Computed values

When the (100) face of tetragonal CuFeSb (P4/nmm, No. 129) (9.6 Å film) is calculated with DFT (PBEsol), the surface energy σ is 1.3 J/m^2.
We ran r2SCAN meta-GGA on the (101) face of monoclinic Ca2Pt2In (C2/c, No. 15) and found that its surface energy σ is 0.9 J/m^2.
When the (101) face of orthorhombic SbSBr (Pnma, No. 62) is calculated with r²SCAN+rVV10, the surface energy σ is 0.2 J/m^2.
When the (11-23) face of rhombohedral MnPdF4 (R-3, No. 148) is calculated with r²SCAN+U (remark: may be polar), the surface energy σ is 0.8 J/m^2.
When the (0001) face of trigonal Mg2Ga2S5 (P-3m1, No. 164) (S-terminated, with Ga beneath) is calculated with r²SCAN+rVV10, the surface energy σ is 0.1 J/m^2.
We ran r2SCAN meta-GGA on the (11-21) face of hexagonal BaMg3Zn2 (P6/mmm, No. 191) and found that its surface energy σ is 0.7 J/m^2.
We ran r2SCAN meta-GGA on the (130) face of orthorhombic Sc2Pd3PtGa2 (Pmc21, No. 26) and found that its surface energy σ is 1.5 J/m^2.
When the (0001) face of rhombohedral ScTi4B6C2 (R-3m, No. 166) is calculated with r2SCAN meta-GGA, the surface energy σ is 3.6 J/m^2.
We ran r2SCAN meta-GGA on the (130) face of orthorhombic Hf3PdN (Cmcm, No. 63) and found that its surface energy σ is 1.9 J/m^2.
We ran r2SCAN meta-GGA on the (10-2) surface of In6S7 (P21/m) and found that its surface energy σ is 0.3 J/m^2.
When the (110) face of orthorhombic LaPdGa4 (Cmcm, No. 63) (4.2 Å film) is calculated with DFT (PBEsol), the surface energy σ is 1.1 J/m^2.
We ran r2SCAN meta-GGA on the (20-21) surface of HfMoN2 (P-6m2) and found that its surface energy σ is 2.1 J/m^2.
We ran r2SCAN meta-GGA on the (001) surface of Mg2ZnO3 (P4/mmm) and found that its surface energy σ is 1.0 J/m^2.
We ran r2SCAN meta-GGA on the (21-31) surface of Ag3Au3Ge10P12 (R3m) (remark: may be polar) and found that its surface energy σ is 0.8 J/m^2.
When the (01-18) face of rhombohedral Zn8TlAl7As8S8 (R3m, No. 160) is calculated with r2SCAN meta-GGA, the surface energy σ is 0.6 J/m^2.
When the (010) face of monoclinic ScBi3S6 (P21/m, No. 11) (7.7 Å film) is calculated with BLYP (remark: doubtful: it includes the strain energy of another functional's geometry), the surface energy σ is 0.1 J/m^2.
We ran r2SCAN meta-GGA on the (101) face of orthorhombic ThMoC2 (Pnma, No. 62) and found that its surface energy σ is 2.0 J/m^2.
When the (101) face of monoclinic LiGdHg7Zn7Se8S8 (Cm, No. 8) is calculated with r²SCAN+rVV10, the surface energy σ is 0.5 J/m^2.
When the (010) surface of Ti3Ru (Cmcm) (4.4 Å film) is calculated with HSE12s (remark: doubtful: it includes the strain energy of another functional's geometry), the surface energy σ is 2.2 J/m^2.
When the (20-21) face of TiP-type HfP (P63/mmc, No. 194) is calculated with r2SCAN meta-GGA, the surface energy σ is 1.6 J/m^2.
When the (10-10) face of hexagonal Nb2NiAl3 (P63/mmc, No. 194) (4.4 Å film) is calculated with SOGGA (remark: doubtful: it includes the strain energy of another functional's geometry), the surface energy σ is 2.4 J/m^2.
We ran r2SCAN meta-GGA on the (001) face of tetragonal ThMgC (P4/nmm, No. 129) and found that its surface energy σ is 0.9 J/m^2.
When the (010) surface of CdBr2Cl3 (P1) is calculated with r²SCAN+rVV10, the surface energy σ is 0.2 J/m^2.
When the (010) face of orthorhombic MnPd3Pt2 (Cmmm, No. 65) (PdPt-terminated, with MnPd beneath) is calculated with r2SCAN meta-GGA, the surface energy σ is 1.8 J/m^2.
When the (01-15) surface of Er3Mn2Co7 (R-3m) is calculated with r2SCAN meta-GGA, the surface energy σ is 1.9 J/m^2.
We ran r2SCAN meta-GGA on the (102) face of monoclinic Be2GaGeSiN5 (P21, No. 4) and found that its surface energy σ is 2.2 J/m^2.
We ran DFT (PBEsol) on the (10-14) face of TlInS2-II and found that its surface energy σ is 0.3 J/m^2.
We ran r2SCAN meta-GGA on the (100) face of tetragonal LaIrPtAl2 (P4/nmm, No. 129) (LaIrPtAl2-terminated, with LaIrPtAl2 beneath) and found that its surface energy σ is 1.6 J/m^2.
When the (110) face of triclinic Pd13B2 (P-1, No. 2) is calculated with r2SCAN meta-GGA, the surface energy σ is 1.7 J/m^2.
When the (001) surface of CaTiF5 (C2/c) (ending in half a plane of CaF over F) is calculated with r²SCAN+U, the surface energy σ is 0.8 J/m^2.
When the (100) surface of ZnMnSi2O6 (C2/c) is calculated with r²SCAN+U, the surface energy σ is 1.0 J/m^2.
We ran r2SCAN meta-GGA on the (103) face of tetragonal Nb2Ni (I4/mcm, No. 140) (no spin) and found that its surface energy σ is 2.8 J/m^2.